MACE-MPA-0+D3(BJ) (machine-learned potential) run on Mg2SiO4 (C2/m) finished: unit-cell volume = 128.2 Å³, number of formula units Z = 2
SevenNet-0 (machine-learned potential) run on MgZnHf2O6 (R3) finished: unit-cell volume (hexagonal axes) = 353.6 Å³, number of atoms in the cell = 30
DFT-PBEsol run on La4BiAs2Te (P-1) finished: unit-cell volume (16 atoms) = 498.5 Å³
DFT (r2SCAN) run on In3Al3P4As2 (P3m1) finished: unit-cell volume = 285.9 Å³, number of formula units Z = 1, volume per atom = 23.82 Å³
DFT (r2SCAN) run on Zr2IrSn (C2/m) finished: unit-cell volume (16 atoms) = 338.9 Å³, volume per atom = 21.18 Å³
PBE+D3(BJ) run on Ta2NbTe6 (Cm) finished: unit-cell volume (18 atoms) = 451.8 Å³
DFT-PBEsol run on CaCuTiH6 (F-43m) finished: unit-cell volume = 381.0 Å³, number of formula units Z = 4, volume per atom = 10.58 Å³
DFT (r2SCAN) run on EuBiO2(NO3) (Cm) finished: unit-cell volume (32 atoms) = 449.3 Å³
DFT (r2SCAN) run on GeHfO3 (Amm2) finished: unit-cell volume (10 atoms) = 137.2 Å³, volume per atom = 13.72 Å³
r2SCAN+rVV10 run on NbMoMn3P5 (Pmn21) finished: unit-cell volume = 1082 Å³, number of atoms in the cell = 80
r2SCAN+rVV10 run on LaHfSbO6 (P312) finished: unit-cell volume (9 atoms) = 128.6 Å³, volume per atom = 14.29 Å³
MEAM (force field) run on Pt3Al7 (Im-3m) finished: unit-cell volume (Z = 4) = 717.8 Å³
MACE-MPA-0 (machine-learned potential) run on La2ScAlO6 (R-3) finished: unit-cell volume (hexagonal axes, 30 atoms) = 367.4 Å³, volume per atom = 12.25 Å³
r2SCAN+rVV10 run on SrAuSF (Cmme) finished: unit-cell volume = 309.0 Å³, number of atoms in the cell = 16
DFT (r2SCAN) run on Pt2CoNiAl6 (Pm) finished: unit-cell volume = 147.0 Å³, number of atoms in the cell = 10
r2SCAN+U run on Na4GaCr3O8 (R-3m) finished: unit-cell volume (hexagonal axes, 48 atoms) = 489.1 Å³